First-principles data

Compound  Symmetry  Method  Result
orthorhombic ZnGeN2  No. 33  GGA-PBE  volume of the conventional unit cell 187.5 Å³; number of formula units Z 4
NbMoSi2C4  P3m1  GGA-PBEsol  unit cell volume 94.62 Å³; number of atoms in the cell 8; volume per atom 11.83 Å³
Cs4CdFeF8  Cmmm  HSE06  volume of the conventional unit cell (Z = 2) 581.2 Å³
tetragonal Cu2InBS4  No. 121  r²SCAN  unit cell volume (Z = 2) 276.5 Å³; volume per atom 17.28 Å³
Ni2InGaO5  Cmcm  r2SCAN+U  conventional cell volume (36 atoms) 361.1 Å³
Nb4SeS11  Pm  rev-vdW-DF2  volume of the conventional unit cell 300.9 Å³; number of formula units Z 1
Mo2N3  Cm  r²SCAN  conventional cell volume 216.0 Å³; number of formula units Z 4; volume per atom 10.80 Å³
monoclinic Cu2Ag  No. 12  PET-OMat-S (machine-learned potential)  cell volume V 165.8 Å³; number of atoms in the cell 12; volume per atom 13.82 Å³
tetragonal Na2GeMoN4  No. 82  PET-OMat-S (machine-learned potential)  volume of the conventional unit cell 231.8 Å³; number of atoms in the cell 16
tetragonal RbMoRuAs2  No. 119  GGA-PBE  unit cell volume 234.8 Å³; number of formula units Z 2
monoclinic C6H12CaMnO12  No. 15  r2SCAN+U+rVV10  unit cell volume (128 atoms) 1167 Å³
hexagonal ordered Zr0.5Ti0.5N  No. 187  GGA-PBE  volume of the conventional unit cell 43.52 Å³; number of atoms in the cell 4; volume per atom 10.88 Å³
tetragonal Sn3ZnO4  No. 99  PBE+D3(BJ)  unit cell volume 137.5 Å³; number of formula units Z 1
tetragonal SrLaZn2  No. 123  r²SCAN  unit cell volume 111.6 Å³; number of formula units Z 1
NaRa2ReO6  Fm-3m  PET-MAD-S 1.6 (machine-learned potential)  volume of the unit cell 599.1 Å³; number of atoms in the cell 40; volume per atom 14.98 Å³
tetragonal NaAuSe  No. 129  rev-vdW-DF2  volume of the conventional unit cell 139.9 Å³; number of formula units Z 2